formula; symmetry; system; method; remark; result
Br6K2SnZn; R3, No. 146; -; r²SCAN+rVV10 shifted to the HSE06 gap; -; "index of refraction at 589 nm for light polarized perpendicular to the c-axis 1.94; refractive index along the c axis at 589 nm 1.88"
GdS2Tl; R-3m, No. 166; absolute temperature 300 K; r²SCAN+rVV10; -; "median heat-carrier MFP 12 nm; median group speed of heat-conducting phonon modes 1.9 km/s; thermal-conductivity-weighted median phonon lifetime 6.2 ps"
SrRuO3(010) on top of BeTe(100), coincidence cell 2; -; -; r²SCAN+rVV10; -; "shortest film–substrate distance 1.47 angstrom; interfacial dipole energy -0.432 eV"
NiO8Ta2Zn2; C2/c, No. 15; -; r²SCAN+U; -; formation enthalpy -2.45 eV atom⁻¹
MoTe4W; P-6m2, No. 187; carriers: holes; a thermal average over PBEsol's bands (fitted to HSE06's, with spin-orbit coupling); -; m*_h,cond (HSE06 bands) 0.507 mₑ
Ca2Al2Se5; P-3m1; +1.5% biaxial strain in the (0001) plane, other dimensions held; MACE-MPA-0+D3(BJ) (machine-learned potential); -; "E_strained − E_unstrained 3.425 meV per atom; mean in-plane stress σ_∥ (positive = tensile) 1.371 GPa"
AgCoF3; R-3c; -; r²SCAN+U; -; theoretical density 5.92 g cm⁻³
O9Sr3W2; C2/c, No. 15; N on the O site (NO), Wyckoff site 8f, x = 0.16, y = 0.01, z = 0.41, optimal growth conditions for forming this defect; r²SCAN with HSE06 band edges; further charges may be stable; "energy of formation for net charge +3 with the electron chemical potential at the VBM -4.26 eV; energy of formation for net charge +2 with the electron chemical potential at the VBM -2.14 eV; energy of formation for net charge +1 with the electron chemical potential at the VBM 0.15 eV; energy of formation for net charge 0 with the electron chemical potential at the VBM 2.51 eV; energy of formation for net charge -1 with the electron chemical potential at the VBM 3.92 eV"
α-CaF2; -; Y–Na complex (YCa–NaCa); r²SCAN; -; transition level ε(1+/0) measured from the VBM -0.08 eV
Cd2O7P2; P-1, No. 2; positive charge carriers (holes); HSE06+SOC; -; "largest ratio of power factor to scattering time at 300 K 9.4 ×10¹⁰ W/(m K² s); largest ratio of power factor to scattering time at 600 K 20 ×10¹⁰ W/(m K² s); largest ratio of power factor to scattering time at 900 K 23 ×10¹⁰ W/(m K² s)"
Rb2UO4; I4/mmm; -; r²SCAN+SOC; -; "spin splitting of the valence band 0.00 meV; linear spin-splitting coefficient for holes 0.00 eV Å; SOC-induced conduction-band spin splitting 0.00 meV; linear spin-splitting coefficient of the conduction band 0.00 eV Å"
Cu2La2O5; Pbam, No. 55; -; HSE06, on the structure from r²SCAN+U; -; optical permittivity ε_opt 5.29